Simulation summary

1. RbPrTe4 (P4/nbm), (101) surface, ending in Te over Te, from the bulk band edges: DFT-HSE06 (remark: 4f levels left out) surface IP 4.37 eV
2. Cd5HgSe4Te2 (P3m1), under uniaxial strain of +1.5% in the [11-20] direction: DFT-r2SCAN softest optical mode frequency at q = 0 (negative if unstable) 16.61 cm⁻¹
3. Y4O5 (P-1): DFT-r2SCAN net magnetization 0.00 μB per atom
4. Cs3TiF7 (P4/mbm), holes: r2SCAN with spin–orbit coupling thermopower S with 1e+18 carriers/cm³ at 900 K 858 μV K⁻¹, thermopower S with 1e+19 carriers/cm³ at 900 K 659 μV K⁻¹, thermopower S with 1e+20 carriers/cm³ at 900 K 461 μV K⁻¹, thermopower S with 1e+21 carriers/cm³ at 900 K 260 μV K⁻¹
5. Fe3O2F5 (Cc): r2SCAN+U net magnetization 0.00 μB per atom
6. FePd5P (P4/mmm): DFT-r2SCAN elastic shear modulus 69.5 GPa, Young's modulus 185 GPa, Poisson's coefficient ν 0.33, D_calc 10 g/cc, K 184 GPa, universal elastic anisotropy (AU) 0.53
7. InAsS3 (Pnma), native As interstitial (As_i): r2SCAN+rVV10 with HSE06 band edges (+3/+1) transition level above the valence band 1.44 eV, (+3/+1) transition level below the conduction band 0.22 eV
8. ScRh3Si2 (Imma): DFT-r2SCAN 3d-projected electron count per Sc site in the occupied bands 1.6, centroid of the occupied Sc 3d PDOS (EF = 0) -2.39 eV, 4d-projected electron count per Rh site in the occupied bands 8.4, centroid of the occupied Rh 4d PDOS (EF = 0) -3.18 eV, 3p-projected electron count per Si site in the occupied bands 2.8, centroid of the occupied Si 3p PDOS (EF = 0) -4.44 eV